formula, space group, functional, calculated onset above band gap [eV], onset of direct absorption at 10 per μm [eV], direct absorption at 589 nm [per μm], efficiency of an ideal solar cell 0.5 μm thick by direct absorption [%]
RbLiWBr₆, C2/c, r²SCAN+U+rVV10 shifted to the HSE06 gap, 0.18, 2.79, 5.5, 21.0